DFT results

Q: What does r2SCAN meta-GGA give for GaAl3Sb4 (Pmm2)?
A: The mean clamped-ion dielectric constant is 11.25 and the static refractive index n(0) averaged over directions is 3.354.

Q: What does r²SCAN+D3(BJ) give for orthorhombic SrCa2SSe2 (#71) ((001) biaxial strain, ε = -2.4%)?
A: The mean clamped-ion dielectric constant is 4.886 and the static refractive index n(0) averaged over directions is 2.210.

Q: What does GGA-PBEsol give for trigonal Y2In3Ga3N8 (#156) (remark: doubtful)?
A: The mean clamped-ion dielectric constant is 7.770, the mean κ_lat (T = 300 K) is 24.18 W m⁻¹ K⁻¹, the basal-plane (⊥ c) lattice thermal conductivity at T = 300 K is 31.55 W m⁻¹ K⁻¹, the lattice thermal conductivity in the c direction at 300 K is 9.428 W m⁻¹ K⁻¹, the directionally averaged lattice thermal conductivity at 300 K without isotope scattering is 24.62 W m⁻¹ K⁻¹ and the static refractive index n(0) averaged over directions is 2.787.

Q: What does GGA-PBEsol give for monoclinic Na4HClBr2 (#10)?
A: The mean clamped-ion dielectric constant is 2.915 and the static refractive index n(0) averaged over directions is 1.707.

Task: estimate the GGA-PBEsol result for monoclinic CsRbAu2I2F4 (#8) (remark: doubtful).
Answer: mean clamped-ion dielectric constant 3.452 and static refractive index n(0) averaged over directions 1.858

Q: What does GGA-PBEsol give for monoclinic YSc2In2N5 (#8) (+4.5% (001) biaxial strain, out-of-plane dimension fixed) (remark: doubtful)?
A: The mean clamped-ion dielectric constant is 10.21 and the static refractive index n(0) averaged over directions is 3.195.

Task: estimate the GGA-PBEsol result for chalcopyrite CuBSe2 ((001) biaxial strain, ε = +1%) (remark: doubtful).
Answer: mean clamped-ion dielectric constant 9.927 and static refractive index n(0) averaged over directions 3.151